Q: What does DFT (r2SCAN) give for tetragonal calcium vanadium oxide (CaVO₂) (I4₁/amd, #141)?
A: The theoretical density is 4.38 g/cc, the energy above the convex hull of competing phases is 83 meV/atom and the E_coh is 5.78 eV/atom.

Task: estimate the DFT (r2SCAN) result for monoclinic Pr₂AuP₂O (C2/m, #12).
Answer: PDOS(E_F) of praseodymium 5d orbitals per eV per atom of Pr 0.095, PDOS(E_F) of gold 5d orbitals per eV per atom of Au 0.027, PDOS(E_F) of phosphorus 3p orbitals per eV per atom of P 0.059 and PDOS(E_F) of oxygen 2p orbitals per eV per atom of O 0.007

Task: estimate the DFT (PBEsol) result for trigonal magnesium zinc fluoride (MgZn₂F₆) (P3̄1m, #162) (at 12 GPa) (remark: doubtful: two programs disagree under PBEsol).
Answer: linear birefringence (e-ray index minus o-ray index) -0.046

Q: What does DFT (r2SCAN) give for hexagonal Pr-Rh-In compound PrRhIn (P6̄2m, #189)?
A: The color coordinate L* is 77, the CIE a* is -2, the colour coordinate b* is -5 and the CIELAB chroma C* is 5.

Q: What does hybrid DFT (HSE06) give for monoclinic CuMg(SeO₃)₂ (C2/m, #12)?
A: The maximum magnitude of the atomic-sphere moment μ(Cu) is 0.73 Bohr magnetons.

Q: What does DFT (r2SCAN) give for orthorhombic Nb-V-Sn compound Nb₆VSn (Cmmm, #65)?
A: The real dielectric function ε_1(633 nm) is -3.3 and the ε_2 at 633 nm is 27.

Task: estimate the DFT (r2SCAN) result for hexagonal thallium scandium sulfide (TlSc₄S₃) (P6₃/mmc, #194).
Answer: theoretical density 5.14 g/cc, energy above the convex hull of competing phases 3 meV/atom, E_coh 5.08 eV/atom and DOS at E_F 0.52 per eV per atom

Task: estimate the hybrid DFT (HSE06) result for trigonal strontium erbium neptunium oxide (SrErNpO₆) (P3̄1c, #163) (remark: 4f levels left out).
Answer: calculated smallest valence-to-conduction band separation at the same k-point 3.22 eV, calculated band-gap energy (incl. SOC) 2.86 eV and calculated SOC-corrected minimum direct gap 2.88 eV